First-principles data

When PaH2I2 in R-3m, no. 166 is calculated with r2SCAN+rVV10, the sizes of spin moments (with spin-orbit coupling, Pa) is 0.69 μB and the net spin moment (with spin-orbit coupling) is 0.97 μB per formula unit. When V4NiAuC2 in P-6m2, no. 187 is calculated with DFT (r2SCAN), the sizes of spin moments (with spin-orbit coupling, Ni) is 0.21 μB and the net spin moment (with spin-orbit coupling) is 0.19 μB per formula unit. We ran DFT (r2SCAN) on Ba2ReO5 in Pnma, no. 62 and found that its sizes of spin moments (with spin-orbit coupling, Re) is 0.29 μB. When Y6IrSi2 in P-62m, no. 189 is calculated with DFT (r2SCAN), the sizes of spin moments (with spin-orbit coupling, Y) is 0.12 μB and the net spin moment (with spin-orbit coupling) is 1.59 μB per formula unit. We ran DFT (r2SCAN) on Mo2CoPt8 in C2/m and found that its sizes of spin moments (with spin-orbit coupling, Co) is 2.18 μB and its net spin moment (with spin-orbit coupling) is 2.29 μB per formula unit. We ran DFT (r2SCAN) on Tl2TcF7 in C2/c, no. 15 and found that its sizes of spin moments (with spin-orbit coupling, Tc) is 1.14 μB. We ran r2SCAN+U+rVV10 on CuSb2F8 in C2/m, no. 12 and found that its sizes of spin moments (with spin-orbit coupling, Cu) is 0.78 μB. When Hf3CrAl3Ge2 in P-62m is calculated with DFT (r2SCAN), the sizes of spin moments (with spin-orbit coupling, Cr) is 2.10 μB. When TlCoCl3 in Pbca, no. 61 is calculated with r2SCAN+U, the sizes of spin moments (with spin-orbit coupling, Co) is 2.66 μB. We ran r2SCAN+rVV10 on ScPaCl6 in C2/m, no. 12 and found that its sizes of spin moments (with spin-orbit coupling, Sc) is 0.34 μB and its sizes of spin moments (with spin-orbit coupling, Pa) is 1.16 μB. We ran DFT (r2SCAN) on Fe2Ni5Pt5 in C2/m, no. 12 and found that its sizes of spin moments (with spin-orbit coupling, Fe) is 3.31 μB, its sizes of spin moments (with spin-orbit coupling, Ni) is 0.86 μB and its net spin moment (with spin-orbit coupling) is 12.17 μB per formula unit. When MnPd8Au2 in C2/m, no. 12 is calculated with DFT (r2SCAN), the sizes of spin moments (with spin-orbit coupling, Mn) is 4.20 μB, the sizes of spin moments (with spin-orbit coupling, Pd) is 0.23 μB and the net spin moment (with spin-orbit coupling) is 6.15 μB per formula unit. We ran DFT (r2SCAN) on Yb2O2(CN2) in P-3m1, no. 164 and found that its sizes of spin moments (with spin-orbit coupling, Yb) is 0.86 μB and its net spin moment (with spin-orbit coupling) is 1.83 μB per formula unit. When Hf3Co8Zn in R3m is calculated with DFT (r2SCAN), the sizes of spin moments (with spin-orbit coupling, Hf) is 0.27 μB and the net spin moment (with spin-orbit coupling) is 9.21 μB per formula unit. We ran r2SCAN+U on Na2UMoO6 in P21/c, no. 14 and found that its sizes of spin moments (with spin-orbit coupling, U) is 0.17 μB, its sizes of spin moments (with spin-orbit coupling, Mo) is 1.05 μB and its net spin moment (with spin-orbit coupling) is 1.98 μB per formula unit. We ran DFT (r2SCAN) on MgHf2ZrIr4 in R-3m, no. 166 and found that its sizes of spin moments (with spin-orbit coupling, Ir) is 0.33 μB and its net spin moment (with spin-orbit coupling) is 1.32 μB per formula unit. When EuHf(SO4)3 in R3c, no. 161 is calculated with DFT (r2SCAN), the sizes of spin moments (with spin-orbit coupling, Eu) is 6.70 μB and the net spin moment (with spin-orbit coupling) is 6.98 μB per formula unit. When TlCrSn2Cl8 in P-1, no. 2 is calculated with r2SCAN+U+rVV10, the sizes of spin moments (with spin-orbit coupling, Cr) is 2.72 μB and the net spin moment (with spin-orbit coupling) is 3.00 μB per formula unit. When NaSc2I6 in P-31c, no. 163 is calculated with r2SCAN+rVV10, the sizes of spin moments (with spin-orbit coupling, Sc) is 0.31 μB. We ran DFT (r2SCAN) on AgCuIrO4 in Imma and found that its sizes of spin moments (with spin-orbit coupling, Cu) is 0.40 μB and its sizes of spin moments (with spin-orbit coupling, O) is 0.05 μB. We ran DFT (r2SCAN) on NiRhPt2 in Cmmm, no. 65 and found that its sizes of spin moments (with spin-orbit coupling, Ni) is 1.08 μB, its sizes of spin moments (with spin-orbit coupling, Rh) is 0.32 μB, its sizes of spin moments (with spin-orbit coupling, Pt) is 0.20 μB and its net spin moment (with spin-orbit coupling) is 1.70 μB per formula unit. We ran DFT (r2SCAN) on LaCe2PbSn6 in Cmmm and found that its sizes of spin moments (with spin-orbit coupling, Ce) is 0.97 μB. When KCeZnTe3 in Cmcm is calculated with r2SCAN+rVV10, the sizes of spin moments (with spin-orbit coupling, Ce) is 1.04 μB. When TiFeIr6 in P4/mmm, no. 123 is calculated with DFT (r2SCAN), the sizes of spin moments (with spin-orbit coupling, Fe) is 3.25 μB. When UMoO5 in Pcca, no. 54 is calculated with r2SCAN+U, the sizes of spin moments (with spin-orbit coupling, U) is 0.82 μB and the sizes of spin moments (with spin-orbit coupling, Mo) is 0.40 μB. When Tl2GaTiBr6 in P-1, no. 2 is calculated with r2SCAN+U+rVV10, the sizes of spin moments (with spin-orbit coupling, Ti) is 0.88 μB. When Y6ReO12 in R-3, no. 148 is calculated with DFT (r2SCAN), the sizes of spin moments (with spin-orbit coupling, Re) is 0.41 μB and the net spin moment (with spin-orbit coupling) is 0.89 μB per formula unit. We ran r2SCAN+U on FeAlIrO6 in P-31c, no. 163 and found that its sizes of spin moments (with spin-orbit coupling, Fe) is 3.99 μB, its sizes of spin moments (with spin-orbit coupling, Ir) is 0.94 μB and its net spin moment (with spin-orbit coupling) is 2.24 μB per formula unit. We ran DFT (r2SCAN) on Ti2CoNiPt2Zn2 in P-4m2, no. 115 and found that its sizes of spin moments (with spin-orbit coupling, Co) is 1.63 μB, its sizes of spin moments (with spin-orbit coupling, Ni) is 0.00 μB and its net spin moment (with spin-orbit coupling) is 0.00 μB per formula unit. We ran DFT (r2SCAN) on Cs4PuF10 in I4/m, no. 87 and found that its sizes of spin moments (with spin-orbit coupling, Pu) is 2.29 μB and its net spin moment (with spin-orbit coupling) is 1.87 μB per formula unit. When Li2FeWO6 in P1, no. 1 is calculated with r2SCAN+U, the sizes of spin moments (with spin-orbit coupling, Fe) is 3.34 μB. We ran DFT (r2SCAN) on PbCeCuSe4 in P21/m, no. 11 and found that its sizes of spin moments (with spin-orbit coupling, Ce) is 0.53 μB.